Ti2ZnGa in P4/mmm
functional: DFT-r2SCAN
cell volume (Z = 1): 61.16 Å³

IrTc2N in #187
functional: DFT-r2SCAN
cell volume: 47.52 Å³
number of formula units Z: 1

Cd6Sr2Na in #141
functional: DFT-r2SCAN
cell volume: 960.1 Å³
number of atoms in the cell: 36

tungsten(VI) sulfide (WS3) in #129
functional: PBE+D3(BJ)
cell volume (8 atoms): 226.8 Å³
volume per atom: 28.35 Å³

NaCl-type scandium monophosphide
functional: vdW-DF-C09
cell volume (Z = 4): 145.9 Å³

Ni3Zr4Ge in #25
functional: DFT-PBEsol
cell volume (Z = 1): 134.4 Å³
volume per atom: 16.80 Å³

ordered Sn0.1Ge0.9 in #44
functional: DFT-PBEsol
cell volume: 477.8 Å³
number of atoms in the cell: 20

RbAlSbH in P3m1
functional: DFT-PBEsol
cell volume (Z = 1): 104.5 Å³

ditantalum boride (Ta2B) in #140
functional: DFT-r2SCAN
cell volume: 163.0 Å³
number of formula units Z: 4

MoNbV4 in F-43m
functional: vdW-DF3-opt2
cell volume: 347.1 Å³
number of formula units Z: 4
volume per atom: 14.46 Å³

RhMo2Nb3 in #123
functional: DFT-r2SCAN
cell volume (Z = 1): 98.90 Å³

o-trizirconium tetranitride
functional: DFT-r2SCAN
cell volume (28 atoms): 330.7 Å³

Be4RbAs3 in #123
functional: DFT-r2SCAN
cell volume: 144.5 Å³
number of atoms in the cell: 8

SnZr4C2Se in #187
functional: vdW-DF
cell volume (Z = 1): 144.9 Å³
volume per atom: 18.11 Å³

vacancy-ordered double perovskite Cs2HfBr6 in Fm-3m
functional: PET-MAD-S 1.6 (machine-learned potential)
cell volume (36 atoms): 1301 Å³

Be3ZnMg2As3H3 in #146
functional: PET-OMat-S (machine-learned potential)
cell volume (hexagonal axes): 475.5 Å³
number of formula units Z: 3

Ag2Se in P212121
functional: PET-OMAD-S (machine-learned potential)
cell volume (12 atoms): 227.4 Å³

BiIn2Se in #166
functional: rev-vdW-DF2
cell volume (hexagonal axes): 347.6 Å³
number of atoms in the cell: 12

HfSn2S6 in #164
functional: PET-OMAD-S+D3(BJ) (machine-learned potential)
cell volume (9 atoms): 187.4 Å³

silicon(IV) oxide (SiO2) in #5
functional: rSCAN
cell volume (Z = 8): 408.2 Å³

LaNiGe3 in I4mm
functional: DFT-r2SCAN
cell volume (Z = 2): 187.9 Å³

Cs2HfCl4F2 in C2/m
functional: r²SCAN+rVV10
cell volume: 516.1 Å³
number of formula units Z: 2

NiNbMo in #46
functional: DFT-r2SCAN
cell volume: 176.7 Å³
number of formula units Z: 4
volume per atom: 14.73 Å³

ilmenite (iron titanium trioxide)
functional: HSE06+D3
remark: D3 may have made this false
cell volume (hexagonal axes, 30 atoms): 308.4 Å³